{"formula": "Zn4SSeTe2", "sg": "Cm", "xc": "r2SCAN+D3(BJ)-ATM", "unit-cell volume [Å³]": 391.3, "number of formula units Z": 2}
{"formula": "Nb2GaN", "sg": "P6_3/mmc", "xc": "r²SCAN", "unit-cell volume [Å³]": 110.6, "number of formula units Z": 2}
{"formula": "Sc5Ga3", "sg": "P6_3/mcm", "xc": "PBE", "unit-cell volume (Z = 2) [Å³]": 338.7}
{"formula": "ScZrBi2", "sg": "P-6m2", "xc": "r2SCAN+rVV10", "unit-cell volume (8 atoms) [Å³]": 214.4}
{"formula": "AgAlOSe", "sg": "R3m", "xc": "PBE+D3(BJ)", "unit-cell volume (hexagonal axes, Z = 3) [Å³]": 200.3}
{"formula": "FeIrO4", "sg": "Cmmm", "xc": "r2SCANh", "unit-cell volume [Å³]": 125.9, "number of formula units Z": 2, "volume per atom [Å³]": 10.49}
{"formula": "InSn", "sg": "Cmme", "xc": "r²SCAN", "unit-cell volume (8 atoms) [Å³]": 216.0}
{"formula": "Cu5Te3Se2", "sg": "Pmmn", "xc": "r2SCAN+rVV10", "unit-cell volume [Å³]": 423.4, "number of atoms in the cell": 20}
{"formula": "Cd2PI", "sg": "P-42c", "xc": "r²SCAN", "unit-cell volume (Z = 4) [Å³]": 513.0}
{"formula": "NiCu", "sg": "Cmmm", "xc": "PBEsol", "unit-cell volume [Å³]": 43.40, "number of formula units Z": 2}
{"formula": "Si3Ge2C", "sg": "Cmc2_1", "xc": "PBEsol", "unit-cell volume [Å³]": 403.0, "number of formula units Z": 4, "volume per atom [Å³]": 16.79}
{"formula": "LaNaOTe", "sg": "P4/nmm", "xc": "r²SCAN", "unit-cell volume (Z = 2) [Å³]": 192.0}